Calculated properties

Q: What does GGA-PBEsol give for GaAl₂AsSb₂ (Imm2)?
A: The conventional cell volume is 322.4 Å³, the number of atoms in the cell is 12 and the volume per atom is 26.87 Å³.

Task: estimate the GGA-PBEsol result for Cs₂ThI₆ (P-3m1).
Answer: unit-cell volume (Z = 1) 414.6 Å³ and volume per atom 46.06 Å³

Task: estimate the PET-OMat-S (machine-learned potential) result for HfMoN₂ (Pnma).
Answer: volume of the conventional unit cell 174.5 Å³ and number of formula units Z 4

Task: estimate the HSE result for TlBF₄ (I4₁/amd).
Answer: unit cell volume (Z = 4) 390.0 Å³ and volume per atom 16.25 Å³

Task: estimate the r2SCAN+U result for Mn₃Ga₂O₈ (C2/m).
Answer: conventional cell volume (26 atoms) 276.6 Å³

Task: estimate the DFT-LDA result for NaAg2ScCl6 (R-3).
Answer: volume of the conventional unit cell (hexagonal axes) 663.7 Å³ and number of atoms in the cell 30

Task: estimate the r2SCAN+rVV10 result for Ag2Au3S3 (C2).
Answer: volume of the unit cell 350.6 Å³ and number of formula units Z 2

Task: estimate the PET-MAD-S 1.6 (machine-learned potential) result for Sc2Te (C2/m).
Answer: unit-cell volume 634.2 Å³, number of atoms in the cell 24 and volume per atom 26.42 Å³

Q: What does PET-OMat-S (machine-learned potential) give for Li2ScMnSe4 (P2/m)?
A: The conventional cell volume is 159.4 Å³ and the number of formula units Z is 1.

Q: What does HSE give for Sr₃CaO₄ (Pm-3m)?
A: The volume of the conventional unit cell (8 atoms) is 130.9 Å³ and the volume per atom is 16.36 Å³.

Q: What does r2SCAN+rVV10 give for MgGa₂SnN₄ (Pmn2₁)?
A: The unit cell volume (16 atoms) is 199.8 Å³.

Q: What does GGA-PBEsol give for Ta2NbC3 (Immm)?
A: The unit-cell volume is 131.6 Å³, the number of formula units Z is 2 and the volume per atom is 10.97 Å³.

Task: estimate the SevenNet-0 (machine-learned potential) result for LiLa₂AuO₂Te₂ (P-4m2).
Answer: unit cell volume 178.8 Å³ and number of atoms in the cell 8

Task: estimate the PET-MAD-S 1.6 (machine-learned potential) result for AgZn₂InO₄ (I-42m).
Answer: volume of the conventional unit cell 219.3 Å³ and number of atoms in the cell 16

Task: estimate the GGA-PBEsol result for CsBr₂ (C2/m).
Answer: cell volume V (Z = 4) 515.8 Å³ and volume per atom 42.98 Å³

Q: What does GGA-PBEsol give for In2AsSe (P4/mmm)?
A: The cell volume V is 92.92 Å³ and the number of atoms in the cell is 4.

Task: estimate the SevenNet-l3i5 (machine-learned potential) result for Lu₂SnO (P4/nmm).
Answer: conventional cell volume (Z = 2) 162.8 Å³ and volume per atom 20.35 Å³

Q: What does r2SCAN+U+rVV10 give for Cr₃SeBr₇ (P3m1)?
A: The unit cell volume is 279.9 Å³, the number of atoms in the cell is 11 and the volume per atom is 25.45 Å³.

Task: estimate the GGA-PBEsol result for TiGa2 (P6/mmm).
Answer: volume of the conventional unit cell (3 atoms) 45.79 Å³ and volume per atom 15.26 Å³

Q: What does DFT-LDA give for Sc₂N (I4₁/amd)?
A: The conventional cell volume (12 atoms) is 181.3 Å³.

Q: What does DFT-LDA give for CaSb₂SnO₆ (R3)?
A: The volume of the conventional unit cell (hexagonal axes, Z = 3) is 446.3 Å³ and the volume per atom is 14.88 Å³.

Task: estimate the r2SCAN+U+rVV10 result for Cs₅FeO₄ (P2₁/c).
Answer: volume of the conventional unit cell 1011 Å³ and number of atoms in the cell 40

Task: estimate the r²SCAN result for K₂PbClF₆ (Fm-3m).
Answer: volume of the conventional unit cell 852.7 Å³, number of atoms in the cell 40 and volume per atom 21.32 Å³

Task: estimate the r²SCAN result for LaTeF (P-6m2).
Answer: volume of the conventional unit cell 72.95 Å³ and number of atoms in the cell 3